Simulation summary

Ba2Sr2InGa3Al4 (No. 107)
functional: PBEsol+D3
volume of the conventional unit cell: 622.6 Å³
number of formula units Z: 2

ZnGeBr6 (No. 146)
functional: PET-MAD-S 1.6+D3(BJ) (machine-learned potential)
volume of the unit cell (hexagonal axes, Z = 3): 658.5 Å³
volume per atom: 27.44 Å³

HfSi2GeO8 (Immm)
functional: GGA-PBEsol
unit-cell volume (Z = 2): 226.4 Å³

Hg2ZnSTe2 (No. 44)
functional: Stillinger-Weber (force field)
unit cell volume: 342.7 Å³
number of atoms in the cell: 12

HfNb2 (No. 227)
functional: r²SCAN
conventional cell volume: 475.2 Å³
number of atoms in the cell: 24
volume per atom: 19.80 Å³

TaNb3P4 (No. 5)
functional: MACE-MPA-0 (machine-learned potential)
unit cell volume: 248.2 Å³
number of formula units Z: 2

PdAu2Sn4 (No. 166)
functional: HSE
cell volume V (hexagonal axes, 21 atoms): 482.1 Å³
volume per atom: 22.96 Å³

SnGe2SiO8 (Pm)
functional: r²SCAN
unit cell volume (12 atoms): 114.9 Å³